When a V<sub>Hg</sub> center in cubic ordered Mg<sub>0.25</sub>Hg<sub>0.75</sub>Te (P-43m) is calculated with r2SCAN+rVV10 with HSE06 band edges (remark: further charges may be stable), the transition level ε(2+/0) measured from the VBM is 0.02 eV, the transition level ε(2+/0) measured down from the CBM is 0.74 eV, the transition level ε(0/2-) measured from the VBM is 0.24 eV and the transition level ε(0/2-) measured down from the CBM is 0.52 eV. When a Eu<sub>La</sub> center in monoclinic AlScLa<sub>2</sub>O<sub>6</sub> (P2<sub>1</sub>/c) is calculated with HSE, the transition level ε(0/-) measured from the VBM is 3.19 eV and the transition level ε(0/-) measured down from the CBM is 2.72 eV. We ran r²SCAN on the (P<sub>Si</sub>–V<sub>Si</sub>) defect complex in tetragonal ZrSiO<sub>4</sub> (I4<sub>1</sub>/amd) (remark: P_Si–v_Si can rearrange into a lower defect) and found that its transition level ε(0/3-) measured from the VBM is 1.72 eV. When Cd on Zr's site in amorphous ZrO2 (mean over sites) is calculated with HSE (remark: this method failed its lab check; a learned potential made the glass), the transition level ε(0/-) measured from the VBM is 2.18 eV, the transition level ε(0/-) measured down from the CBM is 3.03 eV, the transition level ε(-/2-) measured from the VBM is 1.24 eV, the transition level ε(-/2-) measured down from the CBM is 3.97 eV, the transition level ε(0/2-) measured from the VBM is 1.71 eV and the transition level ε(0/2-) measured down from the CBM is 3.50 eV. We ran HSE on a N<sub>Zn</sub> center in orthorhombic VZn<sub>2</sub>N<sub>3</sub> (Cmc2<sub>1</sub>) and found that its transition level ε(3+/2+) measured from the VBM is 0.76 eV and its transition level ε(3+/2+) measured down from the CBM is 1.59 eV. We ran HSE on a F<sub>O</sub> center in orthorhombic AgSrAsO<sub>4</sub> (Cmcm) (site (0, 0.25, 0.56), multiplicity 8, Wyckoff letter f) and found that its transition level ε(+/-) measured from the VBM is 2.01 eV and its transition level ε(+/-) measured down from the CBM is 1.12 eV. When the (Si<sub>Al</sub>–Zr<sub>Al</sub>) defect complex in wurtzite AlN is calculated with r²SCAN (remark: the host may rearrange around Si_Al–Zr_Al(-1); the host may rearrange around Si_Al–Zr_Al(-2)), the transition level ε(-/2-) measured from the VBM is 4.79 eV. When a H<sub>i</sub> center in monoclinic MgCa<sub>2</sub>Li<sub>4</sub>Si<sub>2</sub>N<sub>6</sub> (C2/m) is calculated with r2SCAN with HSE06 band edges, the transition level ε(+/-) measured from the VBM is 2.96 eV and the transition level ε(+/-) measured down from the CBM is 1.63 eV.